formula	space group	case	method	result	measured
InRuHf2	P4/mmm	-	r2SCAN	B_0 130 GPa	-
Ga3Zn2Sc3	Cmcm	-	r2SCAN	DOS(E_F) 0.40 per eV per atom	-
BiPd8Ba3	R3m	-	r2SCAN	calculated fundamental gap including spin–orbit effects 0.00 eV	-
BaMo2TeO9	P21	-	HSE06	high-frequency dielectric constant ε_∞ 4.09; optical refractive index 2.02; optical anisotropy Δn 0.120; below-gap reflectance 0.114; electronic dipole polarizability 22.3 Å³ per formula unit	size of the birefringence 0.97 (β, monoclinic, single crystal, at 499654 nm, size of n_z - n_y (dielectric axes), n_y larger, at 0.6 THz, terahertz time-domain spectroscopy)
MgIn2	I4/mcm	-	HSE06	electronic density of states near the Fermi level (within about 0.2 eV) 0.392 states/eV per atom	-
1T-TiSe2	-	-2.4% uniaxial strain along [1-100]	vdW-DF3-opt1	electronic density of states near the Fermi level (within about 0.2 eV) 0.333 states/eV per atom; average band velocity magnitude at E_F 4.084 10⁵ m/s; strain energy 4.165 meV/atom; applied uniaxial stress (σ > 0 for tension) -2.557 GPa	-
CuRhMg4	P4/nbm	spin-orbit: if heavy	r2SCAN	lowest principal value of ρ_e-ph at 300 K from r2SCAN with any correction for spin-orbit interaction 11.94 μΩ cm; r2SCAN electrical resistivity anisotropy ratio (max/min, including any SOC correction) 1.87; phonon-limited resistivity at 77 K from the Ziman formula (r2SCAN, including any spin-orbit correction) 2.16 μΩ cm; relative increase in electron-phonon resistivity with temperature at 300 K in r²SCAN (spin-orbit correction included, if any) 0.367 % per K; Drude momentum relaxation time of electrons at 300 K in r2SCAN, with any spin-orbit coupling correction included 26.5 fs; r2SCAN plasma energy including any spin-orbit correction 3.62 eV	-
zinc-blende ZnSe	F-43m	W on Zn's site	HSE06	ε(+2/+1) − E_v 1.19 eV; E_c − ε(+2/+1) 1.23 eV; ε(+1/0) − E_v 2.03 eV; E_c − ε(+1/0) 0.39 eV	-
AlCdAgTe3	Cm	n-type conduction	HSE06 with spin–orbit coupling	thermopower at 900 K for a doping level of 1e+18 cm⁻³ -460 μV K⁻¹; thermopower at 900 K for a doping level of 1e+19 cm⁻³ -280 μV K⁻¹; thermopower at 900 K for a doping level of 1e+20 cm⁻³ -173 μV K⁻¹	-
PbSe (100) covered by MgTe2 (100)	-	-	r2SCAN+rVV10	W_sep 0.34 J m⁻²; shortest interatomic distance across the interface 3.24 Å; interface dipole 0.13 eV	-
Ag2KAsCl6	R3	-	HSE06	calculated VBM–CBM gap 3.96 eV	-
Tl2SrPo2	R-3m	-	HSE06	calculated minimum direct band gap 1.75 eV; calculated fundamental gap including spin–orbit effects 0.75 eV; calculated E_g^dir (with SOC) 0.82 eV	-